Compound & Space group & Method & ħω_ph at 50% of cumulative ρ(77 K) [meV] \\
\hline
cubic RhMoTa₂ & Fm3̄m, No. 225 & r²SCAN & 13 \\
orthorhombic Ni₃Ge₂ & Pmma, No. 51 & r²SCAN & 10 \\